{"formula": "Al4SbAs3", "sg": "Pmn21", "xc": "DD-r2SCANH with spin-orbit coupling", "offset of the lowest direct gap above the band gap computed with DD-r²SCANH [eV]": 0.00}
{"formula": "AlLa₃O₆", "sg": "Cmc2₁", "xc": "DD-r2SCANH with spin-orbit coupling", "offset of the lowest direct gap above the band gap computed with DD-r²SCANH [eV]": 0.06}